First-principles data

Q: What does r2SCAN give for Ca11Zn4In9 in Cmmm?
A: The ρ × λ (worst axis) is 65.0 ×10⁻¹⁶ Ω m².

Task: estimate the r2SCAN result for GaIn2Ag4 in P3m1, trigonal.
Answer: ρ × λ (worst axis) 13.4 ×10⁻¹⁶ Ω m²

Q: What does r2SCAN give for HgYbF4 in P4/mmm, tetragonal?
A: The ρ × λ (worst axis) is 73.2 ×10⁻¹⁶ Ω m² and the degree of spin polarization of the current is 28 %.

Task: estimate the r2SCAN result for ZrHf2 in I4/mmm, tetragonal.
Answer: ρ × λ (worst axis) 9.49 ×10⁻¹⁶ Ω m²

Task: estimate the r2SCAN result for Pd4MgBa2Sb3 in P-4m2, tetragonal.
Answer: ρ × λ (worst axis) 53.9 ×10⁻¹⁶ Ω m²

Q: What does r2SCAN give for Ag4Se2S in C2/m, monoclinic?
A: The ρ × λ (worst axis) is 220 ×10⁻¹⁶ Ω m².

Task: estimate the r2SCAN result for NiMg in P6_3/mmc, hexagonal.
Answer: ρ × λ (worst axis) 15.6 ×10⁻¹⁶ Ω m²

Q: What does r2SCAN give for Fe14CrV in Cmmm, orthorhombic?
A: The ρ × λ (worst axis) is 15.9 ×10⁻¹⁶ Ω m² and the degree of spin polarization of the current is 40 %.

Task: estimate the r2SCAN+U result for Ni3O2(BO3) in P2/m.
Answer: ρ × λ (worst axis) 61.8 ×10⁻¹⁶ Ω m² and degree of spin polarization of the current 100 %

Task: estimate the r2SCAN result for Rh2NiSe4 in C2/m, monoclinic.
Answer: ρ × λ (worst axis) 73.0 ×10⁻¹⁶ Ω m²

Task: estimate the r2SCAN result for Ag5Cu3 in P4mm, tetragonal.
Answer: ρ × λ (worst axis) 10.1 ×10⁻¹⁶ Ω m²

Task: estimate the r2SCAN result for LaSi5 in C2/m, monoclinic.
Answer: ρ × λ (worst axis) 133 ×10⁻¹⁶ Ω m²